First-principles data

V4AgO10 in Cm | r²SCAN | magnetic moment 1.01 μB/formula unit